Calculated properties

[r2SCAN+rVV10] CdCsLaTe₃ (Cmcm, orthorhombic): unit cell volume (Z = 4) = 944.2 Å³, volume per atom = 39.34 Å³
[r2SCAN+rVV10] Fe₁₀Li₉S₈Se₁₂Zn (I-4, tetragonal): unit cell volume = 1698 Å³, number of formula units Z = 2, volume per atom = 21.22 Å³
[PET-OMat-S (machine-learned potential)] AuLaS₃Sn (Cmcm, orthorhombic): unit cell volume (Z = 4) = 651.5 Å³, volume per atom = 27.14 Å³
[HSE06] CrCo2B4 (Immm): unit cell volume (14 atoms) = 103.5 Å³